DFT results

At the DFT (r2SCAN) level, Nb6Ru5Pt (C2/m) shows a cell volume V (24 atoms) of 381.1 Å³. According to DFT-PBEsol, orthorhombic Hf1 O8 Sn3 (Pmmm, no. 47) has a volume of the conventional unit cell (12 atoms) of 130.9 Å³. According to DFT-PBEsol, monoclinic Cu4 K1 Rb1 Te4 Tl2 (C2/m, no. 12) has a unit cell volume (24 atoms) of 664.2 Å³. According to DFT (r2SCAN), hexagonal Ga3 La1 Pd2 (P6/mmm, no. 191) has a unit cell volume (Z = 1) of 110.0 Å³. According to DFT (LDA), tetragonal As1 In2 Sb1 (P-4m2, no. 115) has a unit cell volume of 123.3 Å³, a number of formula units Z of 1 and a volume per atom of 30.82 Å³. According to hybrid DFT (HSE06), monoclinic As1 Ir2 S2 Sb1 (P21, no. 4) has a conventional cell volume (Z = 2) of 207.0 Å³. At the r²SCAN+U level, SrLaFeO4 (P4/nmm) shows a conventional cell volume (Z = 2) of 191.8 Å³. At the DFT-PBEsol level, tetragonal Mo1 W3 (P4/nmm, no. 129) shows a cell volume of 124.8 Å³, a number of formula units Z of 2 and a volume per atom of 15.60 Å³. According to DFT (r2SCAN), D8m pentamolybdenum trisilicide has a unit cell volume of 455.9 Å³, a number of formula units Z of 4 and a volume per atom of 14.25 Å³. At the AM05 level, orthorhombic N3 O1 Zr4 (Cmmm, no. 65) shows a unit cell volume (Z = 2) of 189.9 Å³. According to r²SCAN+rVV10, hexagonal La1 N2 Zr1 (P63/mmc, no. 194) has a unit cell volume of 115.4 Å³, a number of formula units Z of 2 and a volume per atom of 14.43 Å³. According to HSE06+D3, orthorhombic lanthanum titanium oxynitride (P212121, no. 19) has a conventional cell volume of 237.2 Å³, a number of formula units Z of 4 and a volume per atom of 11.86 Å³. According to DFT (r2SCAN), Ba2Cu5Si2 (Cmcm) has a unit cell volume of 780.1 Å³, a number of formula units Z of 4 and a volume per atom of 21.67 Å³. At the SevenNet-0 (machine-learned potential) level, rhombohedral As1 C1 Na1 O1 (R3m, no. 160) (remark: doubtful: it relaxed to a cell whose proportions differ from the given one's by over 8%) shows a unit-cell volume (hexagonal axes) of 436.7 Å³ and a number of atoms in the cell of 12. According to DFT (r2SCAN), tetragonal Ba1 Cd1 In2 Pt1 (I4mm, no. 107) has a volume of the conventional unit cell (10 atoms) of 267.5 Å³. At the PET-OMAD-S (machine-learned potential) level, trigonal Ag1 Cu1 In1 Pd1 (P3m1, no. 156) shows a unit cell volume of 64.65 Å³ and a number of formula units Z of 1.